| crystal | space group | method | result |
|---|---|---|---|
| Cs2PdSe8 | No. 142 | r²SCAN+rVV10 | principal component of the electric field gradient at the cesium site 8.31 ×10²¹ V/m²; asymmetry parameter η of the Cs EFG tensor 0.41; magnitude of e²qQ/h at the Cs site 0.689 MHz; highest zero-field quadrupole resonance frequency of the Cs nuclei 0.145 MHz |
| C8H10Br2N6O2Zn | No. 2 | r²SCAN+rVV10 | principal component of the electric field gradient at the zinc site 3.52 ×10²¹ V/m²; asymmetry parameter η of the Zn EFG tensor 0.45; magnitude of e²qQ/h at the Zn site 10.4 MHz; highest zero-field quadrupole resonance frequency of the Zn nuclei 3.00 MHz |
| LaSc2Ni9 | R-3m | r2SCAN | principal component of the electric field gradient at the lanthanum site 4.63 ×10²¹ V/m²; asymmetry parameter η of the La EFG tensor 0.00; magnitude of e²qQ/h at the La site 23.1 MHz; highest zero-field quadrupole resonance frequency of the La nuclei 4.95 MHz; principal component of the electric field gradient at the scandium site 0.69 ×10²¹ V/m²; asymmetry parameter η of the Sc EFG tensor 0.00 |
| KTiHF6 | No. 1 | r2SCAN | principal component of the electric field gradient at the potassium site 0.93 ×10²¹ V/m²; asymmetry parameter η of the K EFG tensor 0.68; magnitude of e²qQ/h at the K site 1.36 MHz; highest zero-field quadrupole resonance frequency of the K nuclei 0.731 MHz; principal component of the electric field gradient at the titanium site -5.21 ×10²¹ V/m²; asymmetry parameter η of the Ti EFG tensor 0.74 |
| Ti2Ag | I4/mmm | r2SCAN | principal component of the electric field gradient at the titanium site 0.69 ×10²¹ V/m²; asymmetry parameter η of the Ti EFG tensor 0.00; magnitude of e²qQ/h at the Ti site 4.15 MHz; highest zero-field quadrupole resonance frequency of the Ti nuclei 0.888 MHz; principal component of the electric field gradient at the silver site -4.73 ×10²¹ V/m²; asymmetry parameter η of the Ag EFG tensor 0.00 |
| Hf4SnC2P | No. 187 | r2SCAN | principal component of the electric field gradient at the tin site -30.7 ×10²¹ V/m²; asymmetry parameter η of the Sn EFG tensor 0.00; principal component of the electric field gradient at the carbon site 0.20 ×10²¹ V/m²; asymmetry parameter η of the C EFG tensor 0.00; principal component of the electric field gradient at the phosphorus site 0.09 ×10²¹ V/m²; asymmetry parameter η of the P EFG tensor 0.00 |
| CuAu | No. 51 | r2SCAN | principal component of the electric field gradient at the copper site 0.59 ×10²¹ V/m²; asymmetry parameter η of the Cu EFG tensor 0.04; magnitude of e²qQ/h at the Cu site 3.14 MHz; highest zero-field quadrupole resonance frequency of the Cu nuclei 1.57 MHz |
| Li2AuSn2 | I41/amd | r2SCAN | principal component of the electric field gradient at the lithium site -0.07 ×10²¹ V/m²; asymmetry parameter η of the Li EFG tensor 0.96; magnitude of e²qQ/h at the Li site 0.070 MHz; highest zero-field quadrupole resonance frequency of the Li nuclei 0.040 MHz; principal component of the electric field gradient at the tin site 9.48 ×10²¹ V/m²; asymmetry parameter η of the Sn EFG tensor 0.72 |